Computed values

1. monoclinic Ca₂NbO₆Ti [P2₁/m]: r2SCAN+U mean electron mass 1.00 m_e
2. SrCa3Ag4 [Pmm2]: DFT-r2SCAN elastic constant (C44) 21.5 GPa, elastic constant (C55) 15.3 GPa, elastic constant (C66) 20.9 GPa
3. hexagonal CuHf₃Ni₂Zn₃ [P6̄2m]: DFT-r2SCAN states at Fermi level with spin-orbit coupling 0.62 per eV per atom, cohesive energy with spin-orbit coupling 4.36 eV/atom
4. monoclinic elemental silicon [C2/m]: r2SCAN+SOC valence spin splitting 0.00 meV, valence spin splitting coefficient α 0.00 eV Å, conduction spin splitting 0.00 meV, conduction spin splitting coefficient α 0.00 eV Å
5. monoclinic gallium sesquioxide, Ge_Ga–Ge_Ga pair: DFT-HSE06 net spin moment (charge +2) 0 μB
6. KLiN2H4S2O6 [P21]: DFT-r2SCAN elastic constant (C46) -1.7 GPa
7. tetragonal Ag₄Hf₃ [I4/mmm]: DFT-r2SCAN bulk modulus 130 GPa
8. Rb4SrCd3F12 [Im-3m]: DFT-r2SCAN volume 18 Å³/atom
9. Ba2NiAsN [P4/mmm]: DFT-r2SCAN field gradient Vzz (Ba) 20.9 ×10²¹ V/m², field gradient's asymmetry (Ba) 0.15, quadrupole coupling size (Ba) 119 MHz, highest NQR line (Ba) 59.8 MHz, field gradient Vzz (Ni) -2.73 ×10²¹ V/m², field gradient's asymmetry (Ni) 0.00
10. CrFe2Al [P4/mmm], (110) surface, 5.9 Å film: DFT-PBEsol (remark: doubtful) mean distance to the nearest neighbour 2.358 Å, distance between the film's outermost nuclei 4.393 Å, shortest distance between two atoms 2.281 Å
11. orthorhombic Ag₂CaGa [Pnma], (301)-oriented surface: DFT-r2SCAN work function 3.7 eV
12. Cs2TlSbCl6 [Fm-3m]: r2SCAN shifted to the HSE06 gap+SOC direct absorption at 589 nm 4.3 per μm, efficiency of an ideal solar cell 0.5 μm thick by direct absorption 28.0 %
13. tetragonal Mg₅Se₄Te [I4/mmm]: DFT-PBEsol lowest optical phonon at the zone centre (negative if imaginary) 49.20 cm⁻¹, onset of strong absorption (10 per μm) 3.209 eV, reflectance at 589 nm 25.79 %, refractive index at 589 nm 3.063, extinction coefficient at 589 nm 0.018, refractive index at 193 nm 2.235
14. orthorhombic LaSe₄Y₂ [Cmcm]: r2SCAN+rVV10 elastic constant (C11) 124 GPa, elastic constant (C12) 53.2 GPa, elastic constant (C13) 43.1 GPa, elastic constant (C22) 96.1 GPa, elastic constant (C23) 50.6 GPa, elastic constant (C33) 103 GPa
15. hexagonal As₃CZr₅ [P6₃/mcm]: DFT-r2SCAN interband ε2 (0.5 eV) 67, interband ε2 (0.75 eV) 38, interband ε2 (1 eV) 37, interband ε2 (1.25 eV) 29, interband ε2 (1.5 eV) 28, interband ε2 (2 eV) 21
16. Y3Bi2Se [Immm]: r2SCAN+rVV10 nearest neighbours (Y–Se) 2.97 Å, nearest neighbours (Y–Bi) 3.07 Å
17. Si₀.₈₁₂₅Ge₀.₁₈₇₅/Si₀.₀₃₁₂₅Ge₀.₉₆₈₇₅ heterojunction on a (001) Si substrate: HSE06+SOC electron barrier from the first layer into the second 0.320 eV, hole barrier from the first layer into the second -0.818 eV, theoretical first layer's gap 0.980 eV, theoretical second layer's gap 0.483 eV
18. tetragonal Fe₂NiTi₃ [P4/mmm]: r2SCAN+rVV10 density of states within about 0.4 eV of the Fermi level 0.785 states/eV per atom
19. monoclinic GeO₅Sn₃ [P2₁]: DFT-HSE06 theoretical band gap 2.3 eV
20. CaInMoF6 [P-31c]: r2SCAN+U elastic constant (C11) 64.3 GPa, elastic constant (C12) 42.3 GPa, elastic constant (C13) 23.5 GPa, elastic constant (C33) 21.9 GPa, elastic constant (C44) 10.0 GPa, elastic constant (C15) 3.1 GPa
21. trigonal Co₃Fe₂Ga [P3̄m1]: r2SCAN+DMFT at 600 K with a fixed double counting daylight transmittance of a metal's 10 nm film by DMFT 23 %, paramagnet's gap in DMFT's optics 0.0 eV, weight of the conductivity under 0.5 eV by DMFT, as a share of the bands' 50 %, absorption coefficient at 5000 nm by DMFT 22.9 per μm, reflectance at 5000 nm by DMFT 80 %, solar absorptance of a flat surface by DMFT 34.9 %
22. ScHfBi [I4/mmm]: DFT-r2SCAN (remark: metallic, and in good metals electrons carry most of the heat) bulk over shear modulus 2.29, longitudinal sound speed 3.66 km/s, transverse sound speed 1.92 km/s, mean sound speed 2.15 km/s, Debye temperature 222 K, minimum lattice thermal conductivity 0.50 W/(m K)
23. Sm2ThS5 [Pnma]: r2SCAN shifted to the HSE06 gap refractive index at long wavelengths 2.67, electronic permittivity 7.12, refractive index at 589 nm 2.86, birefringence at long wavelengths 0.038, birefringence at 589 nm 0.055, onset of direct absorption at 1 per μm 2.67 eV
24. Ru₂Si/Si(111) stack, with Pt segregation: r2SCAN with HSE06 band edges (remark: this method failed its lab check) electron barrier 0.69 eV, hole barrier 0.43 eV
25. orthorhombic AsFr₂LiS₄ [Cmc2₁]: r2SCAN+rVV10 electrons per atom (filled shells, As 4s) 1.4, band centre from the valence band top (filled shells, As 4s) -12.77 eV, electrons per atom (filled shells, As 4p) 2.7, electrons per atom (filled shells, S 3p) 4.9, band centre from the valence band top (filled shells, S 3p) -1.55 eV
26. orthorhombic AlB₂GaSb₄ [Pmm2], ε_biax = +3% in the (001) plane, all other strains zero: PBE0+SOC theoretical smallest direct gap 0.910 eV, energy relative to the unstrained cell 20.95 meV/atom, mean in-plane stress, positive in tension 4.537 GPa
27. rhombohedral lanthanum(III) formate [R3m]: DFT-r2SCAN density 3.28 g/cm³, energy above competing phases 123 meV/atom, cohesive energy 5.47 eV/atom
28. monoclinic Se₂Sn₃Te [C2/c]: DFT-PBEsol shear modulus (Hill average) 29.97 GPa, Young's modulus (Hill average) 75.40 GPa, Poisson's ratio (Hill average) 0.258, longitudinal speed of sound in a polycrystal 3.796 km/s, transverse speed of sound in a polycrystal 2.168 km/s, elastic Debye temperature 236.6 K
29. triclinic F₂₁H₃Rb₂Ti₄ [P1̄]: DFT-r2SCAN elastic constant (C44) 4.9 GPa, elastic constant (C55) 10.4 GPa, elastic constant (C66) 7.8 GPa, elastic constant (C14) 0.3 GPa, elastic constant (C15) 0.0 GPa, elastic constant (C16) 6.1 GPa
30. rhombohedral Bi₈Te₃ [R3̄m]: r2SCAN+rVV10 mean phonon frequency (Bi) 72 cm-1, mean phonon frequency (Te) 88 cm-1
31. ThOSe [P4/nmm], holes: r2SCAN+SOC (remark: The undoped crystal's own electrons and holes change the coefficient by 10 μV/K or more up to 10¹⁸ per cm³ at 900 K, and the second set's often at heavier doping and lower temperature too. Those values hang on the gap, and on giving electrons and holes the same relaxation time. r2SCAN usually makes a gap too narrow. HSE06 gives these bands a gap of 1.36 eV) highest power factor over relaxation time (with a coefficient of at least 100 microvolt per K, 300 K) 4.2 ×10¹⁰ W/(m K² s)
32. orthorhombic AuGe₂La₆ [Immm]: DFT-r2SCAN states at the Fermi level 0.94 per eV per atom